Calculated properties

1. monoclinic Ca₅AgO₆ [C2/m], (111)-oriented surface, terminated by Ca₂O₂ over CaAgO₂, from the bulk band edges: HSE06 E_vac − E_VBM 4.27 eV
2. hexagonal CsZnAs [P6̄m2], (112̄0)-oriented surface, film 6.3 angstroms in thickness: r2SCAN E_vac − E_VBM 3.54 eV
3. monoclinic SrScAgTe₃ [P2₁/m], (100)-oriented surface, film 16.2 angstroms in thickness: MS2 E_vac − E_VBM 5.24 eV
4. rhombohedral SrCa₂V₂O₈ [R3̄], (011̄2)-oriented surface, terminated by O over Ca, from the bulk band edges: r2SCAN E_vac − E_VBM 6.89 eV
5. orthorhombic BaAgP₃O₉ [P2₁2₁2₁], (001)-oriented surface, terminated by O over O and BaO, from the bulk band edges: r2SCAN E_vac − E_VBM 5.61 eV
6. monoclinic Ba₂SiTe₄ [P2₁/m], (101̄)-oriented surface: r2SCAN+rVV10 E_vac − E_VBM 4.16 eV
7. tetragonal ordered NaIn₀.₅Ga₀.₅Te₂ [I4̄2m], (110)-oriented surface: r2SCAN+rVV10 E_vac − E_VBM 4.17 eV
8. Cs2AgCuO4 [Amm2], (010) surface, 10.4 Å film: r2SCAN E_vac − E_VBM 3.72 eV
9. hexagonal La₃MgAlS₇ [P6₃], (101̄0)-oriented surface, terminated by S over S and La, from the bulk band edges: r2SCAN E_vac − E_VBM 6.13 eV
10. orthorhombic La₂BiCuS₅ [Pnma], (101)-oriented surface, terminated by half a layer of S over S, from the bulk band edges: r2SCAN E_vac − E_VBM 5.80 eV
11. Ca3As2O6 [P21/c], (010) surface: r2SCAN E_vac − E_VBM 5.66 eV
12. Gd2B4O9 [P-1], (100) surface, ending in O over half a plane of B, O, Gd, O and 3 O, from the bulk band edges: r2SCAN E_vac − E_VBM 6.51 eV
13. monoclinic Sr₂Ti₆O₁₃ [C2/m], (100)-oriented surface, terminated by Sr over O, from the bulk band edges: HSE06 E_vac − E_VBM 3.97 eV
14. CsCdAs, (100) thin film, thickness: approx. 9 Å, indexing: ordered cell, substitution: Bi for outermost As: HSE06 E_vac − E_VBM 2.96 eV
15. AgInTeSe [I212121], (101) surface, ending in Te over In, from the bulk band edges: HSE06 E_vac − E_VBM 5.68 eV
16. tetragonal ordered BaZr₀.₇₅Ti₀.₂₅O₃ [I4mm], (100)-oriented surface, terminated by Ba₄O₄ over Zr₃TiO₈, from the bulk band edges: r2SCAN E_vac − E_VBM 3.73 eV
17. SrCa(O2)2 [C2], (10-1) surface: r2SCAN E_vac − E_VBM 4.73 eV
18. trigonal In₂GaPSb₂ [P3m1], (112̄0)-oriented surface, film 4.4 angstroms in thickness: HSEsol E_vac − E_VBM 5.42 eV
19. Cs3CoH6 [Fm-3m], (110) surface, 9.3 Å film: HSE06 E_vac − E_VBM 4.04 eV
20. olivine-type Ca₂SnS₄, (121)-oriented surface, terminated by S over 2 S, from the bulk band edges: HSE06 E_vac − E_VBM 6.89 eV
21. monoclinic Sr₂Zn₂As₃ [C2/m], (001)-oriented surface, terminated by Sr over As, from the bulk band edges: r2SCAN E_vac − E_VBM 3.08 eV
22. AgHg2AlSe4 [I-42m], (001) surface, ending in half a plane of Hg over 2 Se, from the bulk band edges: HSE06 E_vac − E_VBM 5.84 eV
23. triclinic CuAgP₄ [P1̄], (100)-oriented surface: r2SCAN E_vac − E_VBM 4.11 eV
24. orthorhombic LiLa₂HO₃ [Immm], (101)-oriented surface, terminated by half a layer of LiO over O, from the bulk band edges: HSE06 E_vac − E_VBM 4.75 eV